Crystal; Space group; System; Functional; Result; measured
AgBiSn2Se4; P2/m; -; r²SCAN+rVV10; "reflectance dip wavelength 440 nm; reflectance at the dip minimum 54 %"; -
NiAs-type CrSe; -; -; r2SCAN; "reflectance at 450 nm 17 %; reflectance at 550 nm 17 %; reflectance at 633 nm 31 %; reflectance at 650 nm 36 %"; -
triclinic ordered Cd0.5Hg0.5InF5; P-1; -; SG4; "average ε∞ 2.536; static refractive index n(0) averaged over directions 1.593"; -
I-Cu2WSe4; -; -; r²SCAN+rVV10 and r²SCAN; "elastic stiffness constant C11 97.0 GPa; elastic stiffness constant C12 14.8 GPa; elastic stiffness constant C13 12.4 GPa; elastic stiffness constant C33 29.8 GPa; elastic stiffness constant C44 12.5 GPa; elastic stiffness constant C66 22.9 GPa"; -
2H-MoSeS; P63mc; vacancy on the Se sublattice (VSe); r²SCAN+rVV10 with HSE06 band edges; "zero-phonon line energy E_ZPL for capture of a hole by the defect with charge -1 0.88 eV; relaxation energy for hole capture in charge state -1 0.09 eV; average vibrational quantum for hole capture by a center of charge -1 25 meV; Eem (radiative h⁺ capture, initial charge -1) 0.80 eV"; -
Ba2Mn2F11; P32; -; r²SCAN+U; "density ρ 4.47 g/cc; ΔE vs. competing phases 67 meV atom⁻¹"; -
SnZnSe2; Cm; -; HSE06; calculated minimum vertical band gap 2.071 eV; -
trigonal CsOs(PO4)2; P-3; -; r2SCAN; "E_above_hull 0.0 meV atom⁻¹; cohesive energy 5.21 eV per atom; density ρ 4.52 g/cc; spin-orbit-corrected formation energy per atom -2.020 eV per atom"; -
YPtGa; Pnma; -; r2SCAN; total magnetic moment per atom 0.00 Bohr magnetons per atom; -
Na3CePu3S8; R-3m; -; r²SCAN+rVV10; "E_above_hull 34 meV atom⁻¹; cohesive energy 4.82 eV per atom; density ρ 5.34 g/cc"; -
trigonal TlInUCl6; P-31c; -; r²SCAN+U; "principal component of the electric field gradient at the thallium site 4.25 ×10²¹ V/m²; quadrupole asymmetry parameter for thallium 0.00; principal component of the electric field gradient at the indium site 1.96 ×10²¹ V/m²; quadrupole asymmetry parameter for indium 0.00; abs(CQ) for In 36.6 MHz; highest pure quadrupole resonance frequency of indium 6.10 MHz"; -
tetragonal Zr2MoIn; P4/mmm; -; r2SCAN; D(EF) 0.55 per eV per atom; -
tetragonal AgBiCr2O8; I-4; W atom occupying a Cr lattice site (WCr) (site 1 of 2), 1 in 8; DD-r²SCANH; "calculated largest energy gap near the Fermi level 2.610 eV; calculated HOMO-LUMO energy gap ΔEHL 2.610 eV"; -
cubic UPuFeIr; F-43m; -; r2SCAN; "imaginary part of the dielectric constant due to interband transitions at 0.5 eV 49; imaginary part of the dielectric constant due to interband transitions at 0.75 eV 46; imaginary part of the dielectric constant due to interband transitions at 1 eV 53; imaginary part of the dielectric constant due to interband transitions at 1.25 eV 61; imaginary part of the dielectric constant due to interband transitions at 1.5 eV 53; imaginary part of the dielectric constant due to interband transitions at 2 eV 49"; -
orthorhombic Ho2Ni2Cd3; Cmmm; -; r2SCAN; bulk modulus B 72 GPa; -
tetragonal MgSe; P42/mnm; -; HSE06; calculated minimum vertical band gap 3.624 eV; MgSe (zinc blende, F-43m): band gap 4.05 eV (300 K)